Computed values

Q: What does r2SCAN+rVV10 give for FrKSb3 (Fmmm)?
A: The ΔEf is -0.44 eV per atom.

Q: What does r2SCAN+U give for titanium(II) oxide (#148)?
A: The maximum local magnetic moment is 0.82 Bohr magnetons, the μ0M is 0.00 T and the ferromagnetic stabilization energy relative to the lowest competing magnetic order is -98.1 meV per magnetic atom.

Q: What does hybrid DFT (HSE06) give for the (100) surface of strontium silver aluminum silicide (SrAgAl2Si) (#44) (film 8.4 angstroms in thickness)?
A: The N(E) within ~0.2 eV of EF is 0.352 states/eV per atom.

Task: estimate the DFT (r2SCAN) result for Sc4PTeSe2 (#10).
Answer: nearest-neighbour bond length d(Sc–P) 2.60 Å, nearest-neighbour bond length d(Sc–Se) 2.67 Å and nearest-neighbour bond length d(Sc–Te) 2.88 Å

Q: What does r2SCAN+rVV10 give for palladium chromium telluride (PdCr3Te8) (#166)?
A: The EFG tensor eigenvalue Vzz for Pd is -0.17 ×10²¹ V/m², the ηQ(Pd) is 0.00, the abs(CQ) for Pd is 2.66 MHz, the highest-frequency Pd NQR line is 0.799 MHz, the EFG tensor eigenvalue Vzz for Cr is -0.45 ×10²¹ V/m² and the ηQ(Cr) is 0.28.

Task: estimate the DFT (r2SCAN) result for Y8P4Se3 (C2/m).
Answer: 44 component of the elastic stiffness tensor in Voigt notation 40.4 GPa, 55 component of the elastic stiffness tensor in Voigt notation 39.5 GPa, 66 component of the elastic stiffness tensor in Voigt notation 38.4 GPa, 15 component of the elastic stiffness tensor in Voigt notation -1.9 GPa, 25 component of the elastic stiffness tensor in Voigt notation -0.1 GPa and 35 component of the elastic stiffness tensor in Voigt notation -1.7 GPa

Task: estimate the r2SCAN+rVV10 with HSE06 band edges result for substitutional C on the Sb site in SrLaSbTe (#160) (remark: further charges may be stable).
Answer: zero-phonon line for electron capture in charge state 0 0.76 eV, reorganization energy for electron capture by the q = 0 defect 0.31 eV, mean phonon energy Eph for capture of an electron by the 0 charge state 22 meV, lower-bound Huang-Rhys factor for capture of an electron by the defect with charge 0 14.0, classical electron capture barrier for charge state 0 0.17 eV and luminescence peak if a centre of charge 0 captures an electron radiatively 0.45 eV

Q: What does r2SCAN+rVV10 give for C12H8BrClN2O4 (#2)?
A: The N 2p orbital occupancy per atom is 2.7, the occupied N 2p band center relative to the valence band maximum is -5.32 eV, the Br 4p orbital occupancy per atom is 5.0, the occupied Br 4p band center relative to the valence band maximum is -1.77 eV, the Cl 3p orbital occupancy per atom is 5.0 and the occupied Cl 3p band center relative to the valence band maximum is -2.60 eV.

Q: What does r2SCAN+U+rVV10 give for NH4FeBr3 (#1)?
A: The Br 4p orbital occupancy per atom is 5.6 and the occupied Br 4p band center relative to the valence band maximum is -1.80 eV.

Q: What does DFT (r2SCAN) give for HfSi2O6 (C2/c) (at 300 K)?
A: The median mean free path Λ of thermal energy carriers is 47 nm, the median group speed of heat-conducting phonon modes is 3.1 km s⁻¹ and the median relaxation time τ of the heat carriers is 15 ps.

Q: What does hybrid DFT (HSE06) give for strontium silver fluoride (Sr2AgF6) (#2)?
A: The magnitude of the largest Ag magnetic moment within atomic spheres is 0.63 Bohr magnetons.

Q: What does r2SCAN+U give for chromium protactinium titanium oxide (Cr2PaTiO8) (#119)?
A: The Nv at 300 K is 9.8e+19 cm⁻³, the E(VB) − E(VB−1) in the spin channel of the valence-band maximum is 0.02 eV and the splitting between the highest spin-up and highest spin-down valence states is 1.39 eV.

Task: estimate the DFT (r2SCAN) result for Ta4CrMn3 (P4/mmm).
Answer: site-projected magnetic moment of Cr 1.00 Bohr magnetons

Q: What does hybrid DFT (HSE06) give for Mg30NiFeO32 (P4/mmm)?
A: The calculated band gap is 3.52 eV.

Task: estimate the DFT (r2SCAN) result for Y4InC2S (#187).
Answer: bare intraband plasma frequency ħω_p 2.74 eV, lowest principal unscreened plasma frequency 0.18 eV, lowest plasmon energy 13.60 eV, αs (opaque sample) 60 %, fraction of daylight transmitted by a 10-nm-thick film 46 % and energy width ΔE of the hyperbolic window 0.28 eV

Q: What does HSE06 + spin-orbit coupling give for electrons in MgCd3O4 (P-43m)?
A: The highest power factor normalised by the relaxation time at 300 K is 2.0 ×10¹⁰ W/(m K² s), the highest power factor normalised by the relaxation time at 600 K is 5.5 ×10¹⁰ W/(m K² s) and the highest power factor normalised by the relaxation time at 900 K is 10 ×10¹⁰ W/(m K² s).

Task: estimate the r2SCAN+rVV10 result for copper niobium telluride (CuNbTe2) (#11).
Answer: calculated density 7.67 g cm⁻³, formation energy with respect to competing phases 4 meV atom⁻¹, cohesive energy (E_coh) 4.38 eV per atom and density of states at the Fermi level 0.33 per eV per atom

Q: What does DFT (r2SCAN) give for ScPtSi2 (Cmcm)?
A: The 44 component of the elastic stiffness tensor in Voigt notation is 64.5 GPa, the 55 component of the elastic stiffness tensor in Voigt notation is 68.8 GPa and the 66 component of the elastic stiffness tensor in Voigt notation is 62.0 GPa.

Q: What does DFT (r2SCAN) give for Pd3CuGa4 (R3)?
A: The L* value is 83, the colour parameter a* is -4, the b* (CIELAB color) is 6 and the C*ab is 7.

Q: What does r2SCAN + spin-orbit coupling give for the Co-Pd-Ga compound Co3PdGa4 (#47)?
A: The Pd orbital magnetic moment (spin quantization axis along b) is 0.004 Bohr magnetons and the orbital magnetic moment of palladium with spins along c is 0.004 Bohr magnetons.

Q: What does r2SCAN + spin-orbit coupling give for lead disulfide (#205) (remark: The undoped crystal's own electrons and holes change the coefficient by 10 μV/K or more up to 10¹⁹ per cm³ at 900 K, and the second set's often at heavier doping and lower temperature too. Those values hang on the gap, and on giving electrons and holes the same relaxation time. r2SCAN usually makes a gap too narrow. HSE06 gives these bands a gap of 1.00 eV)?
A: The Seebeck coefficient S (undoped, DOS scattering, 600 K) is 591 μV K⁻¹ and the Seebeck coefficient S (undoped, DOS scattering, 900 K) is 410 μV K⁻¹.

Task: estimate the DFT (r2SCAN) result for La3Co4Si4 (Immm).
Answer: Si 3p orbital occupancy per atom 3.0 and occupied Si 3p band centre relative to EF -2.91 eV

Q: What does DFT (r2SCAN) give for the Nb-Ga-Al compound NbGa2Al (#139)?
A: The abs(CQ) for Ga is 17.9 MHz, the highest-frequency Ga NQR line is 8.93 MHz, the EFG tensor eigenvalue Vzz for Al is 4.22 ×10²¹ V/m², the ηQ(Al) is 0.00, the abs(CQ) for Al is 15.0 MHz and the highest-frequency Al NQR line is 4.49 MHz.

Q: What does r2SCAN+rVV10 give for CsTmZnTe3 (Cmcm) (remark: 4f levels left out)?
A: The energy above the ground-state hull is 0.0 meV atom⁻¹, the calculated density is 5.95 g cm⁻³ and the E_form (SOC) is -1.280 eV per atom.
When it is measured, the density is 5.955 g/cm³ (orthorhombic, 153 K, calculated from X-ray cell).

Q: What does r2SCAN + spin-orbit coupling give for electrons in LiZnN (F-43m)?
A: The Seebeck coefficient at 900 K and a carrier concentration of 1e+18 cm⁻³ is -399 μV K⁻¹, the Seebeck coefficient at 900 K and a carrier concentration of 1e+19 cm⁻³ is -214 μV K⁻¹ and the Seebeck coefficient at 900 K and a carrier concentration of 1e+20 cm⁻³ is -80 μV K⁻¹.

Q: What does r2SCAN+rVV10 give for rubidium barium phosphide (RbBaP) (#113)?
A: The shear modulus μ is 6 GPa and the Young's modulus E is 17 GPa.

Q: What does DFT (r2SCAN) give for niobium gold tin carbide (Nb4AuSnC2) (#187)?
A: The imaginary dielectric function ε2 (interband only) at 3 eV is 17 and the imaginary dielectric function ε2 (interband only) at 5 eV is 12.

Task: estimate the r2SCAN+rVV10 result for Ca2AlO3Cl (#129).
Answer: EFG tensor eigenvalue Vzz for Al 1.36 ×10²¹ V/m², ηQ(Al) 0.00, abs(CQ) for Al 4.83 MHz, highest-frequency Al NQR line 1.45 MHz, EFG tensor eigenvalue Vzz for Cl -0.34 ×10²¹ V/m² and ηQ(Cl) 0.00

Q: What does DFT (r2SCAN) give for strontium molybdenum oxide (Sr8Mo6O21) (#1)?
A: The calculated density is 5.77 g cm⁻³, the formation energy with respect to competing phases is 61 meV atom⁻¹, the cohesive energy (E_coh) is 5.72 eV per atom and the density of states at the Fermi level is 0.05 per eV per atom.

Task: estimate the DFT (r2SCAN) result for ordered Ge0.5Si0.5 (#12).
Answer: ΔEf 0.05 eV per atom

Q: What does DFT (r2SCAN) give for the Ba-La-Pd compound Ba2LaPd (#129)?
A: The μ0M is 0.005 T.

Task: estimate the MACE-MPA-0 (machine-learned potential) result for lanthanum zinc germanide (LaZnGe) (#74).
Answer: frequency of the lowest Γ-point optical mode (negative values denote imaginary frequencies) 33.54 cm⁻¹